Calculated properties

Au2Co3Ta2 (R-3m, #166) by r²SCAN => net spin magnetisation including spin-orbit coupling 1.84 μB per formula unit
IrY6Sb2 (P-62m, #189) by r²SCAN+rVV10 => net spin magnetisation including spin-orbit coupling 3.35 μB per formula unit
Ru4Ta3Sc (Pmmm, #47) by r²SCAN => net spin magnetisation including spin-orbit coupling 0.59 μB per formula unit
Nb3Ta2O12 (Pbcn, #60) by r²SCAN => net spin magnetisation including spin-orbit coupling 0.65 μB per formula unit
SnAu2Ba5 (I4/mcm, #140) by r²SCAN => net spin magnetisation including spin-orbit coupling 0.26 μB per formula unit
Ir2Eu3H12 (P-3m1, #164) by r²SCAN => net spin magnetisation including spin-orbit coupling 20.94 μB per formula unit
Bi2CeO4Te (P4/mmm, #123) by r²SCAN+U => net spin magnetisation including spin-orbit coupling 0.02 μB per formula unit
Ta4Cr3 (P6/mmm) by r²SCAN => net spin magnetisation including spin-orbit coupling 0.17 μB per formula unit